Calculated properties

Calculations on rhombohedral BiAlO₃ (-2.4% axial strain in the [112̄0] direction) with PBEsol yield a computed min. direct gap of 2.744 eV.
With r2SCAN, we obtain for tetragonal HfRh₅In₄ in P4/mmm a N(EF) including spin-orbit coupling of 0.50 per eV per atom.
With HSE06, we obtain for CaFe2SnO6 in R3 a computed E_gap of 3.57 eV.
With r2SCAN+rVV10, we obtain for Ba4As in Fdd2 a saturation magnetization of 0.041 T and a spin polarization at EF of -14 %.
With r2SCAN, we obtain for tetragonal Fe₄Ni₂GeSi in P4̄m2 a stiffness coefficient c11 of 344 GPa, a stiffness coefficient c12 of 81.8 GPa, a stiffness coefficient c13 of 170 GPa, a stiffness coefficient c33 of 254 GPa, a stiffness coefficient c44 of 132 GPa and a stiffness coefficient c66 of 45.5 GPa.
Calculations on monoclinic W₃SSe₅ in Cm with HSE06+D3(BJ) yield a computed E_gap of 1.52 eV.
Calculations on oxygen vacancy hopping in rutile IrO₂ (path: the easiest) with r2SCAN on a learned potential's paths yield a migration barrier of 3.59 eV.
Calculations on orthorhombic CoSbAs in Pmn2₁ with r2SCAN yield a Co 3d contribution to N(EF) in states per eV per Co atom of 0.46, a Sb 5s contribution to N(EF) in states per eV per Sb atom of 0.016, a Sb 5p contribution to N(EF) in states per eV per Sb atom of 0.18, an As 4s contribution to N(EF) in states per eV per As atom of 0.015 and an As 4p contribution to N(EF) in states per eV per As atom of 0.15.
With r2SCAN, we obtain for tetragonal Mg₃Cu₁₃ in P4mm a real dielectric function ε1(633 nm) of -14 and a dielectric loss factor ε″ at 633 nm wavelength of 4.7.
Calculations on Cu2BeSnTe4 in I-4 with r2SCAN+rVV10 yield a Cu-projected ⟨ωph⟩ of 127 cm-1, a Be-projected ⟨ωph⟩ of 414 cm-1, a Sn-projected ⟨ωph⟩ of 132 cm-1 and a Te-projected ⟨ωph⟩ of 117 cm-1.
With HSE06, we obtain for the (112̄0) face of rhombohedral Cu₃TaTe₃Se in R3m (Te-terminated, with a half layer of Cu and CuTaTeSe beneath, from the bulk band edges) a surface electron affinity (EA) of 3.14 eV.
Calculations on tetragonal YPd₆Au₂ in P4₂/mnm with r2SCAN yield a L* (CIELAB colour) of 77, a CIELAB a* (+ red, − green) of 0.00, a colour coordinate b* of 5 and a CIELAB chroma of 5.